Formula	Space group	Functional	Curie temperature (Tc) [K]	Magnetic transition temperature from mean-field theory (MFT) [K]	Curie–Weiss temperature [K]	Magnon bandwidth W [meV]
CsLiVCl6	P312	r2SCAN+U+rVV10	2.0	4.1	4.1	3.2